Computed values

formula & space group & method & heat capacity Cv at 50 K [J/(mol K)] & heat capacity Cv at 100 K [J/(mol K)] & heat capacity Cv at 200 K [J/(mol K)] & heat capacity Cv at 298 K [J/(mol K)] & heat capacity Cv at 600 K [J/(mol K)] & heat capacity Cv at 1000 K [J/(mol K)] & lab value \\
\hline
CdBeS2 & Pmc21 & r²SCAN & 20.0 & 41.6 & 71.2 & 84.4 & 95.2 & 98.0 & - \\
HfNb2C3 & No. 164 & r²SCAN & 15.0 & 46.2 & 86.4 & 111.0 & 137.4 & 145.2 & - \\
Y3MgAlS7 & No. 173 & r²SCAN & 55 & 146 & 238 & 268 & 290 & 296 & - \\
CrB-type SrGe & No. 63 & r²SCAN & 21.6 & 39.0 & 46.8 & 48.4 & 49.6 & 49.8 & - \\
hexagonal BaBr2 & No. 189 & r²SCAN+rVV10 & 45.3 & 64.8 & 72.0 & 73.5 & 74.4 & 74.7 & BaBr2 (Pnma): heat capacity = 77 J/(mol K) (298 K) \\
MnSnTeO6 & No. 150 & r²SCAN+U & 20.7 & 63.9 & 127.8 & 165.6 & 206.1 & 217.8 & - \\
Ca2Mg5Si8O22(OH)2 & C2/m & r²SCAN & 49 & 197 & 476 & 648 & 873 & 955 & heat capacity = 655.9 J/(mol K) (tremolite, 298 K, from fitted Cp equation) \\
Sr5MnS6 & No. 12 & r²SCAN+rVV10 & 94 & 196 & 264 & 282 & 295 & 298 & - \\